{"formula": "amorphous Ge0.07Sb0.35Se0.08S0.5", "xc": "r2SCAN+rVV10", "remark": "a learned potential made the glass", "average Ge Born effective charge Z* [e]": 2.74, "average S Born effective charge Z* [e]": -1.95, "average Sb Born effective charge Z* [e]": 2.63, "average Se Born effective charge Z* [e]": -1.75}